intermetallic Co2Al5 (C2/m, no. 12) was studied in r2SCAN+rVV10, where its unit-cell volume (14 atoms) equals 181.1 Å³.
Within r2SCAN+D3(BJ), Hf3SeS4Te (P1, no. 1) is found to have a unit-cell volume (Z = 1) of 223.6 Å³ and a volume per atom of 24.84 Å³.
strontium hexafluoroplumbate (R-3m, no. 166) was studied in DFT (PBEsol), where its unit-cell volume (hexagonal axes, 24 atoms) equals 345.9 Å³.
wurtzite cadmium telluride (P63mc, no. 186) was studied in DFT-LDA, where its unit-cell volume (Z = 2) equals 130.3 Å³ and its volume per atom equals 32.56 Å³.
Al2BAs3 (I-4m2, no. 119) was studied in DFT (PBEsol), where its unit-cell volume (12 atoms) equals 235.7 Å³.
Au3Cu2 (P-3m1) was studied in MACE-MPA-0 (machine-learned potential), where its unit-cell volume (Z = 1) equals 85.26 Å³ and its volume per atom equals 17.05 Å³.
CTGS (P321, no. 150) was studied in BEEF-vdW, where its unit-cell volume equals 296.2 Å³ and its number of atoms in the cell equals 23.
Ru2RhPt (P4mm) was studied in r2SCAN meta-GGA, where its unit-cell volume equals 55.97 Å³, its number of atoms in the cell equals 4 and its volume per atom equals 13.99 Å³.
intermetallic CoAg (P4/nmm, no. 129) was studied in DFT-LDA, where its unit-cell volume (Z = 2) equals 52.48 Å³ and its volume per atom equals 13.12 Å³.
Within r2SCAN meta-GGA, RbAgAlF6 (rubidium silver aluminum fluoride) (C2, no. 5) is found to have a unit-cell volume (18 atoms) of 306.6 Å³.
vacancy-ordered double perovskite Cs2TeBr6 (Fm-3m) was studied in SevenNet-0 (machine-learned potential), where its unit-cell volume (Z = 4) equals 1443 Å³.
Within PBE+D3(BJ), InGaO2 (R3m) is found to have a unit-cell volume (hexagonal axes) of 182.1 Å³ and a number of atoms in the cell of 12.
CsTl3I4 (cesium thallium iodide) (Cmmm, no. 65) was studied in r2SCAN+rVV10, where its unit-cell volume equals 727.4 Å³, its number of atoms in the cell equals 16 and its volume per atom equals 45.46 Å³.
intermetallic Ru8PdPt (R3m, no. 160) was studied in r2SCAN meta-GGA, where its unit-cell volume (hexagonal axes, 30 atoms) equals 414.3 Å³.
Within HSE06 hybrid DFT, AlSi2C4P (I-42m, no. 121) is found to have a unit-cell volume of 165.6 Å³ and a number of formula units Z of 2.
intermetallic VAg5Zn4 (P4/mmm, no. 123) was studied in PET-OMat-S (machine-learned potential), where its unit-cell volume equals 162.2 Å³ and its number of formula units Z equals 1.
SrPt2Ga3 (P6/mmm) was studied in DFT (PBEsol), where its unit-cell volume equals 110.6 Å³, its number of atoms in the cell equals 6 and its volume per atom equals 18.43 Å³.
SrSn2P2 (strontium tin phosphide) (R-3m, no. 166) was studied in r2SCAN+rVV10, where its unit-cell volume (hexagonal axes, 15 atoms) equals 386.1 Å³ and its volume per atom equals 25.74 Å³.
Within r2SCAN meta-GGA, MgS2 (magnesium sulfide) (Pa-3, no. 205) is found to have a unit-cell volume of 227.9 Å³ and a number of atoms in the cell of 12.
Within EAM (force field), bcc niobium is found to have a unit-cell volume of 36.20 Å³ and a number of atoms in the cell of 2.
TiTaCu5Pt (Pmm2) was studied in PET-OMat-S (machine-learned potential), where its unit-cell volume equals 111.1 Å³, its number of atoms in the cell equals 8 and its volume per atom equals 13.89 Å³.
Y2In2BN5 (R-3m, no. 166) was studied in r2SCAN+rVV10, where its unit-cell volume (hexagonal axes, Z = 3) equals 356.8 Å³.
Within r2SCAN+U, Ca3CoIrO6 (calcium cobalt iridium oxide) (C2/c, no. 15) is found to have a unit-cell volume (44 atoms) of 529.3 Å³.
BaYB2O6 (R-3, no. 148) was studied in BLYP, where its unit-cell volume (hexagonal axes, Z = 3) equals 454.6 Å³.
Nb5Te4 (niobium telluride) (I4/m, no. 87) was studied in PET-OMat-S (machine-learned potential), where its unit-cell volume equals 408.6 Å³ and its number of atoms in the cell equals 18.
Ge2Te3 (P-31m, no. 162) was studied in r2SCAN+rVV10, where its unit-cell volume (10 atoms) equals 295.4 Å³.
Al6N5As (R3, no. 146) was studied in r2SCAN meta-GGA, where its unit-cell volume (hexagonal axes) equals 430.9 Å³ and its number of formula units Z equals 3.
Within r2SCAN meta-GGA, ordered NaBa0.8Sr0.2MgGaSe4 (I-4, no. 82) is found to have a unit-cell volume (80 atoms) of 2174 Å³.
Within r2SCAN meta-GGA, Sn4Se5S3 (P1) is found to have a unit-cell volume of 373.8 Å³, a number of formula units Z of 1 and a volume per atom of 31.15 Å³.
Mg5Ag3 (Cmmm) was studied in PET-OMat-S (machine-learned potential), where its unit-cell volume (Z = 2) equals 309.0 Å³.
BiTeF (P3m1, no. 156) was studied in PBEsol+D3(BJ) (remark: doubtful: it relaxed to a cell whose proportions differ from the given one's by over 8%), where its unit-cell volume (3 atoms) equals 67.24 Å³.
Within r2SCAN+rVV10, Na3Nb2O4 (sodium niobium oxide) (P-3m1, no. 164) is found to have a unit-cell volume (9 atoms) of 112.3 Å³.